DFT results

compound & symmetry & theory & softest optical mode frequency at q = 0 (negative if unstable) [cm^-1] \\
\hline
CdZnSSe & Cm & GGA-PBEsol & 32.91 \\